LDA run on scandium hafnium nitride ScHf3N4 (Pm-3m, no. 221), neutral nitrogen-site vacancy (next to 6 Hf), 32-atom cell, μ_i = μ_i(pure element) (remark: doubtful: it includes the strain energy of another functional's geometry) finished: formation enthalpy = 4.50 eV